First-principles data

Ca6AgIn2 [P42/mnm, tetragonal] / r²SCAN / DOS at EF: 0.32 per eV per atom
AlCr5Se8 [F-43m], (111) surface, ending in half a plane of Cr over Al, from the bulk band edges / HSE06 / surface ionization potential: 5.20 eV
Ba5B29O4 [C2] / r²SCAN / ΔEf: -0.88 eV atom⁻¹
HfGeTe [P4/nmm, tetragonal] / r²SCAN + spin-orbit coupling (remark: The undoped crystal's own electrons and holes change the coefficient by 10 μV/K or more up to 10²¹ per cm³ at 300 K, up to 10²¹ at 600 K and up to 10²¹ at 900 K, and the second set's often at heavier doping and lower temperature too. Those values, of which some even have their sign reversed, hang on the overlap, and on giving electrons and holes the same relaxation time. r2SCAN can close a real gap. HSE06 gives these bands no gap) / undoped conductivity σ along lattice vector a divided by scattering time τ at 300 K: 360 ×10¹⁸ per Ω m s / undoped conductivity σ along lattice vector a divided by scattering time τ at 600 K: 360 ×10¹⁸ per Ω m s / undoped conductivity σ along lattice vector a divided by scattering time τ at 900 K: 360 ×10¹⁸ per Ω m s / σc/τ (undoped, 300 K): 19 ×10¹⁸ per Ω m s / σc/τ (undoped, 600 K): 19 ×10¹⁸ per Ω m s / σc/τ (undoped, 900 K): 19 ×10¹⁸ per Ω m s
Hf2ZrSn [Cmcm] / r²SCAN / minimum Zr–Sn interatomic distance: 2.94 Å / Hf–Hf nearest-neighbor distance: 2.97 Å
P63mc InN(11-20) on F-43m ZnSe(110) / r²SCAN+rVV10 with HSE06 band edges / band offset VBM(film) − VBM(substrate): -0.316 eV / band offset CBM(film) − CBM(substrate): -1.97 eV
CeP [Fm-3m] / r²SCAN+rVV10 / perceptual lightness L*: 68 / CIELAB a*: 0.00 / CIELAB b*: 1 / C*ab: 1
Cs3ZnCl5 [I4/mcm, tetragonal] / r²SCAN+rVV10 / mean atoms-in-molecules (AIM) basin volume for Cs: 37.4 Å^3 / mean atoms-in-molecules (AIM) basin volume for Zn: 12.3 Å^3 / mean atoms-in-molecules (AIM) basin volume for Cl: 34.6 Å^3
TiVCP [P63mc, hexagonal] / r²SCAN / mean imaginary dielectric constant ε₂ due to interband transitions at wavelengths of 800 to 2500 nm: 42
Mg2IrPt9 [P4/mmm, tetragonal] / r²SCAN + spin-orbit coupling / anisotropy constant K: 3.01 MJ/m³ / anisotropy energy E_ani: 3.4 meV per magnetic atom / spin-only saturation magnetization μ₀M_s: 0.10 T
Ba4Sn3O10 [I4/mmm, tetragonal], K_Ba, crystallographic site 4e, x/a = 0, y/b = 0, z/c = 0.3 / DD-RSH-CAM (remark: further charges may be stable) / (0/-) charge transition level above the VBM: 1.67 eV / (0/-) charge transition level below the CBM: 2.75 eV
BaTi2O5 [C2], electrons / r²SCAN + spin-orbit coupling / maximum S²σ/τ at 300 K: 5.1 ×10¹⁰ W/(m K² s) / maximum S²σ/τ at 600 K: 12 ×10¹⁰ W/(m K² s) / maximum S²σ/τ at 900 K: 19 ×10¹⁰ W/(m K² s)